{"compound": "UVCl6", "space_group": "C2/m", "method": "r²SCAN+U+rVV10", "net moment [μB per atom]": 0.00}
{"compound": "Eu2O2(SO4)", "space_group": "C2/c", "method": "revPBE", "net moment [μB per atom]": 1.33}
{"compound": "PbTiO2", "space_group": "C2/m", "method": "r²SCAN+U+rVV10", "net moment [μB per atom]": 0.00}
{"compound": "Ti2FePdPt2Al2", "space_group": "P-4m2", "method": "r²SCAN", "net moment [μB per atom]": 0.00}
{"compound": "BaIrO5", "space_group": "P-1, No. 2", "method": "r²SCAN", "net moment [μB per atom]": 0.00}
{"compound": "Sc6AlFeO2", "space_group": "Fm-3m, No. 225", "method": "HSE", "net moment [μB per atom]": 0.17}
{"compound": "CaMnP2", "space_group": "P4/nmm", "method": "r²SCAN", "net moment [μB per atom]": 0.00}
{"compound": "CuCr2O6", "space_group": "P-1, No. 2", "method": "r²SCAN+U", "net moment [μB per atom]": 0.00}
{"compound": "LuY2Fe9", "space_group": "R-3m, No. 166", "method": "r²SCAN", "net moment [μB per atom]": 1.63}
{"compound": "Ac2InCrS6", "space_group": "P21/c, No. 14", "method": "r²SCAN", "net moment [μB per atom]": 0.30}
{"compound": "Rb3Ce3MgSe8", "space_group": "R-3m, No. 166", "method": "r²SCAN+rVV10", "net moment [μB per atom]": 0.07}
{"compound": "TiW3N6", "space_group": "P63/mcm, No. 193", "method": "r²SCAN", "net moment [μB per atom]": 0.00}